We ran derived from diffusion Monte Carlo on cohesion (with LDA's fixed nodes) and from the RPA on formation and cohesion (on r2SCAN's orbitals) on orthorhombic O₃Se (space group #40) and found that its shortfall of the RPA's cohesive energy is 0.15 eV per atom.
We ran r2SCAN+U on cubic F₆NpSr (space group #225) and found that its energy above hull is 93 meV/atom and its density is 3.77 g/cm³.
When Hg3PdGa2Al3 (space group P-62m) is calculated with HSE, the formation energy is -0.1 eV per atom.
We ran GGA-PBEsol on CrB-type BTa (under +1.5% shear between [100] and [010]) and found that its density of states within about 0.2 eV of the Fermi level is 0.210 states/eV per atom, its mean Fermi velocity is 6.584 10⁵ m/s, its energy relative to the unstrained cell is 1.931 meV/atom and its shear stress is 3.731 GPa.
When Ga on the S site (Ga_{S}) in chalcopyrite AgGaS₂ (space group #122) (defect formation energy minimized over growth conditions) is calculated with r2SCAN with HSE06 band edges (remark: further charges may be stable), the formation energy with Fermi level at valence band top (charge +3) is 1.11 eV, the formation energy with Fermi level at valence band top (charge +1) is 1.45 eV, the formation energy with Fermi level at valence band top (charge 0) is 2.67 eV, the formation energy with Fermi level at valence band top (charge -1) is 4.37 eV and the formation energy with Fermi level at valence band top (charge -2) is 7.24 eV.
We ran r2SCAN + SOC on rhombohedral BiFeO₃ (space group #160) and found that its magnetic anisotropy constant is 0.64 MJ/m³ and its magnetic anisotropy energy is 0.26 meV per magnetic atom.
When Ba2Sr6MnTi7O24 (space group Cmm2) is calculated with r2SCAN+U, the elastic constant (C44) is 121 GPa, the elastic constant (C55) is 121 GPa and the elastic constant (C66) is 111 GPa.
When monoclinic C₆H₄ClNO₃ (space group #14) is calculated with r2SCAN+rVV10, the distance to the next valence band is 0.00 eV.
When amorphous Ta85W15 oxide is calculated with r2SCAN+rVV10 (remark: a learned potential made the glass), the electronic dielectric constant is 4.07 and the static dielectric constant is 20.3.
When tetragonal O₉SrTa₇ (space group #123) is calculated with MACE-MPA-0 (machine-learned potential), the formation energy is -2.4 eV per atom.
We ran r2SCAN+rVV10 on an orthorhombic MoN₅Ta₂(001) slab (space group #63) and found that its work function is 4.4 eV.
When hexagonal Co₅Ge₃Mn (space group #193) is calculated with r²SCAN (remark: the magnetic order is undecided), the largest atomic moment is 3.39 μB, the magnetisation is 0.57 T, the size of the spin polarisation at Fermi level is 10 % and the lead of parallel spins over the best other order is -33 meV per magnetic atom.
When interstitial Cu in amorphous MgAl2O4 is calculated with HSE (remark: this method missed its lab check; a learned potential made the glass; only 2 of 6 sites gave a value), the standard deviation over sites of the vertical level above valence band (charge +2 to +3) is 0.07 eV.
We ran HSE on tetragonal Fe₂Hf₃Ni (space group #123) ([100] axis strained uniaxially by +3%) and found that its lowest optical phonon at the zone centre (negative if imaginary) is 72.59 cm⁻¹.
We ran r²SCAN on hexagonal CaCuP (space group #194) (remark: without LO-TO splitting) and found that its highest zone-center phonon frequency is 299 cm⁻¹.
We ran r2SCAN + SOC on holes in monoclinic GaO₄Ta (space group #12) (remark: The holes are so heavy that they may hop rather than move in bands, which the calculation assumes) and found that its Seebeck coefficient at 600 K (doping 1e+18 per cm³) is 861 μV/K, its Seebeck coefficient at 600 K (doping 1e+19 per cm³) is 663 μV/K, its Seebeck coefficient at 600 K (doping 1e+20 per cm³) is 465 μV/K and its Seebeck coefficient at 600 K (doping 1e+21 per cm³) is 266 μV/K.